Within r²SCAN, CoFeGe4 (space group I4/mcm) is found to have a cell volume (24 atoms) of 344.9 Å³.
Within GGA-PBE, Al8CoCu4NiPt2 (space group Fmm2) is found to have a cell volume of 856.3 Å³ and a number of atoms in the cell of 64.
Within r²SCAN, AgO5SmU (space group Pbca) is found to have a cell volume (64 atoms) of 943.4 Å³.
AlB2-type B2Ti (space group P6/mmm) was studied in optB88-vdW, where its cell volume (3 atoms) equals 25.71 Å³.
IrMgRhTi (space group F-43m) was studied in HSE, where its cell volume (Z = 4) equals 229.7 Å³ and its volume per atom equals 14.36 Å³.
Within r²SCAN, AsCNbTi (space group P63mc) is found to have a cell volume (8 atoms) of 110.2 Å³.
Within DFT-LDA, NaIn(TeO3)2 (space group Pbca) is found to have a cell volume of 1130 Å³ and a number of atoms in the cell of 80.
Ba2BrCl3H2 (space group Pm) was studied in N12, where its cell volume equals 204.1 Å³ and its number of atoms in the cell equals 8.
Ga2Sc5Tl (space group I4/mcm) was studied in r²SCAN, where its cell volume equals 698.6 Å³ and its number of atoms in the cell equals 32.
BNTi3 (space group Cmcm) was studied in r²SCAN, where its cell volume (Z = 4) equals 232.0 Å³.
Within RPBE, MoRh (space group P4/mmm) is found to have a cell volume (2 atoms) of 29.96 Å³.
BiO2SbSe2 (space group Cmmm) was studied in GGA-PBE, where its cell volume (12 atoms) equals 259.8 Å³ and its volume per atom equals 21.65 Å³.
Within MACE-MPA-0+D3(BJ) (machine-learned potential), paraelectric LiNbO3 is found to have a cell volume (hexagonal axes) of 327.3 Å³ and a number of formula units Z of 6.
Ge4S3Se (space group Cm) was studied in r2SCAN+rVV10, where its cell volume equals 388.6 Å³ and its number of formula units Z equals 2.
Within GGA-PBEsol, GePt2SiTi2 (space group P-4m2) is found to have a cell volume of 101.4 Å³, a number of formula units Z of 1 and a volume per atom of 16.90 Å³.
Within r²SCAN, CrPd5Te (space group P4/mmm) is found to have a cell volume (Z = 1) of 118.3 Å³.